{"formula": "Pt3CaSi2", "sg": "C2/m", "xc": "DFT (r2SCAN)", "width of the energy range where the principal components of Re ε differ in sign [eV]": 0.00, "average interband ε₂ between 800 and 2500 nm": 41}
{"formula": "Sr2Pd3In6", "sg": "P-62m", "xc": "DFT (r2SCAN)", "width of the energy range where the principal components of Re ε differ in sign [eV]": 0.00, "average interband ε₂ between 800 and 2500 nm": 39}
{"formula": "RhRu3Y4", "sg": "Pmmm", "xc": "DFT (r2SCAN)", "width of the energy range where the principal components of Re ε differ in sign [eV]": 0.00, "average interband ε₂ between 800 and 2500 nm": 16}
{"formula": "Sn6Ni5Mg4", "sg": "R3m", "xc": "DFT (r2SCAN)", "width of the energy range where the principal components of Re ε differ in sign [eV]": 0.00, "average interband ε₂ between 800 and 2500 nm": 18}
{"formula": "AlGa4Ca", "sg": "P6/mmm", "xc": "DFT (r2SCAN)", "width of the energy range where the principal components of Re ε differ in sign [eV]": 0.00, "average interband ε₂ between 800 and 2500 nm": 44}
{"formula": "Zn10Ag2Y", "sg": "Fmmm", "xc": "DFT (r2SCAN)", "width of the energy range where the principal components of Re ε differ in sign [eV]": 0.00, "average interband ε₂ between 800 and 2500 nm": 53}
{"formula": "PaIrAl5", "sg": "P4/mmm", "xc": "DFT (r2SCAN)", "width of the energy range where the principal components of Re ε differ in sign [eV]": 0.00, "average interband ε₂ between 800 and 2500 nm": 24}
{"formula": "Cu6HfSc5", "sg": "Cmmm", "xc": "DFT (r2SCAN)", "width of the energy range where the principal components of Re ε differ in sign [eV]": 0.00, "average interband ε₂ between 800 and 2500 nm": 29}
{"formula": "CaAu2SnGe", "sg": "P4/nmm", "xc": "DFT (r2SCAN)", "width of the energy range where the principal components of Re ε differ in sign [eV]": 0.00, "average interband ε₂ between 800 and 2500 nm": 23}
{"formula": "CuW4Ta5", "sg": "P4/mmm", "xc": "DFT (r2SCAN)", "width of the energy range where the principal components of Re ε differ in sign [eV]": 0.00, "average interband ε₂ between 800 and 2500 nm": 46}
{"formula": "ZnAgPdCa", "sg": "R3m", "xc": "DFT (r2SCAN)", "width of the energy range where the principal components of Re ε differ in sign [eV]": 0.00, "average interband ε₂ between 800 and 2500 nm": 21}
{"formula": "InPtCa", "sg": "P-62m", "xc": "DFT (r2SCAN)", "width of the energy range where the principal components of Re ε differ in sign [eV]": 0.00, "average interband ε₂ between 800 and 2500 nm": 38}